Calculated properties

| Crystal | Symmetry | Theory | Result |
|---|---|---|---|
| CaPd2Cd | Fm-3m | AM05 | cell volume 293.8 Å³; number of atoms in the cell 16 |
| YAuGe | P63mc | DFT-r2SCAN | volume of the unit cell (Z = 2) 125.6 Å³; volume per atom 20.93 Å³ |